Computed values

When AcCoN3 (C2/m, #12) is calculated with r2SCAN, the mean Bader basin volume (Co) is 15.3 Å³, the mean Bader basin volume (Ac) is 25.1 Å³ and the mean Bader basin volume (N) is 14.5 Å³.
When AgAuAl (I4mm, #107) is calculated with r2SCAN, the mean Bader basin volume (Ag) is 18.2 Å³, the mean Bader basin volume (Au) is 22.9 Å³ and the mean Bader basin volume (Al) is 8.1 Å³.
We ran r2SCAN on Pd3AgAu2 (Cmmm, #65) and found that its mean Bader basin volume (Pd) is 15.5 Å³, its mean Bader basin volume (Ag) is 15.2 Å³ and its mean Bader basin volume (Au) is 17.4 Å³.
We ran r2SCAN on Mn2IrGe (P4/mmm, #123) and found that its mean Bader basin volume (Mn) is 10.7 Å³, its mean Bader basin volume (Ir) is 19.9 Å³ and its mean Bader basin volume (Ge) is 15.0 Å³.
When Sc6SiP2Se3 (C2/m) is calculated with r2SCAN, the mean Bader basin volume (Sc) is 11.1 Å³, the mean Bader basin volume (Si) is 29.2 Å³, the mean Bader basin volume (P) is 27.8 Å³ and the mean Bader basin volume (Se) is 29.3 Å³.
When Fr3Ca2I2Cl5 (I4/mmm, #139) is calculated with r²SCAN+rVV10, the mean Bader basin volume (Fr) is 42.8 Å³, the mean Bader basin volume (Ca) is 13.2 Å³, the mean Bader basin volume (I) is 57.5 Å³ and the mean Bader basin volume (Cl) is 33.5 Å³.
We ran r2SCAN on Ba2Cu6As3 (P-62m, #189) and found that its mean Bader basin volume (Ba) is 28.0 Å³, its mean Bader basin volume (Cu) is 15.4 Å³ and its mean Bader basin volume (As) is 28.6 Å³.
When Ca3Cu6Ga5 (Immm, #71) is calculated with r2SCAN, the mean Bader basin volume (Ca) is 13.2 Å³, the mean Bader basin volume (Cu) is 16.2 Å³ and the mean Bader basin volume (Ga) is 19.9 Å³.
When ordered Nb3In0.5Ga0.5 (R-3, #148) is calculated with r2SCAN, the mean Bader basin volume (Nb) is 17.6 Å³, the mean Bader basin volume (In) is 20.4 Å³ and the mean Bader basin volume (Ga) is 17.9 Å³.
When RuRh2Pt (R-3m, #166) is calculated with r2SCAN, the mean Bader basin volume (Ru) is 13.3 Å³, the mean Bader basin volume (Rh) is 13.7 Å³ and the mean Bader basin volume (Pt) is 15.6 Å³.
We ran r2SCAN on CaGaAl (P4/nmm) and found that its mean Bader basin volume (Ca) is 15.6 Å³, its mean Bader basin volume (Ga) is 35.1 Å³ and its mean Bader basin volume (Al) is 15.6 Å³.
We ran r²SCAN+rVV10 on Ba6Te3SeBr2 (C2/m, #12) and found that its mean Bader basin volume (Ba) is 30.3 Å³, its mean Bader basin volume (Te) is 53.4 Å³, its mean Bader basin volume (Se) is 44.7 Å³ and its mean Bader basin volume (Br) is 41.4 Å³.
When Sr2GeTeSe5 (Cmc21, #36) is calculated with r²SCAN+rVV10, the mean Bader basin volume (Sr) is 19.9 Å³, the mean Bader basin volume (Ge) is 17.5 Å³, the mean Bader basin volume (Te) is 27.3 Å³ and the mean Bader basin volume (Se) is 33.1 Å³.
We ran r2SCAN on Ti4Mo2Si5 (Ibam) and found that its mean Bader basin volume (Ti) is 10.3 Å³, its mean Bader basin volume (Mo) is 16.2 Å³ and its mean Bader basin volume (Si) is 17.2 Å³.
We ran r2SCAN on Mg15Al (P-6m2) and found that its mean Bader basin volume (Mg) is 14.7 Å³ and its mean Bader basin volume (Al) is 59.1 Å³.
When Ba8Ta7O24 (P3m1) is calculated with r2SCAN, the mean Bader basin volume (Ba) is 22.0 Å³, the mean Bader basin volume (Ta) is 9.6 Å³ and the mean Bader basin volume (O) is 13.4 Å³.